crystal  space group  theory  root-mean-square Fermi velocity [10⁵ m/s]  plasma frequency along a [eV]  plasma frequency along b [eV]  plasma frequency along c [eV]
RuB2  P6/mmm  r²SCAN  4.31  5.81  5.81  6.79